Pd(NO3)2·2H2O (P21/c) was studied in r²SCAN+rVV10 shifted to the HSE06 gap, where its refractive index extrapolated to infinite wavelength equals 1.75, its optical dielectric constant equals 3.05, its n(589 nm) equals 1.78, its Δn (long-wavelength limit) equals 0.218, its birefringence Δn at 589 nm equals 0.239 and its constringence equals 31.
Within r²SCAN shifted to the HSE06 gap, orthorhombic NaBa3Nd3Si6O20 (Ama2, no. 40) is found to have a refractive index extrapolated to infinite wavelength of 1.68, an optical dielectric constant of 2.82, a n(589 nm) of 1.70, a Δn (long-wavelength limit) of 0.012, a birefringence Δn at 589 nm of 0.013 and a constringence of 60.
Within r²SCAN shifted to the HSE06 gap, orthorhombic PbLu2S4 (Pnma, no. 62) is found to have a refractive index extrapolated to infinite wavelength of 2.65, an optical dielectric constant of 7.04, a n(589 nm) of 2.84, a Δn (long-wavelength limit) of 0.017, a birefringence Δn at 589 nm of 0.013 and a constringence of 12.
orthorhombic Pa2O5H2 (Cmmm, no. 65) was studied in r²SCAN shifted to the HSE06 gap + spin-orbit coupling, where its refractive index extrapolated to infinite wavelength equals 1.96, its optical dielectric constant equals 3.84, its n(589 nm) equals 2.01, its Δn (long-wavelength limit) equals 0.159, its birefringence Δn at 589 nm equals 0.170 and its constringence equals 30.
triclinic AcFe2Cl8 (P-1, no. 2) was studied in r²SCAN+U+rVV10 shifted to the HSE06 gap, where its refractive index extrapolated to infinite wavelength equals 1.86, its optical dielectric constant equals 3.46, its n(589 nm) equals 1.94, its Δn (long-wavelength limit) equals 0.065, its birefringence Δn at 589 nm equals 0.096 and its lowest photon energy with direct absorption coefficient α_dir ≥ 1 μm⁻¹ equals 2.47 eV.
orthorhombic La9Ni5O19 (Fmm2, no. 42) was studied in r²SCAN+U shifted to the HSE06 gap, where its refractive index extrapolated to infinite wavelength equals 2.23, its optical dielectric constant equals 4.97, its n(589 nm) equals 2.52, its Δn (long-wavelength limit) equals 0.173, its birefringence Δn at 589 nm equals 0.598 and its lowest photon energy with direct absorption coefficient α_dir ≥ 1 μm⁻¹ equals 1.72 eV.
monoclinic C16H12CdN2O8 (P2/c, no. 13) was studied in r²SCAN+rVV10 shifted to the HSE06 gap, where its refractive index extrapolated to infinite wavelength equals 1.70, its optical dielectric constant equals 2.88, its n(589 nm) equals 1.73, its Δn (long-wavelength limit) equals 0.273, its birefringence Δn at 589 nm equals 0.305 and its constringence equals 26.
Li7Cu2N3 (R-3m) was studied in r²SCAN shifted to the HSE06 gap, where its refractive index extrapolated to infinite wavelength equals 2.51, its optical dielectric constant equals 6.32, its n(589 nm) equals 2.93, its Δn (long-wavelength limit) equals 0.635, its birefringence Δn at 589 nm equals 1.085 and its lowest photon energy with direct absorption coefficient α_dir ≥ 1 μm⁻¹ equals 1.77 eV.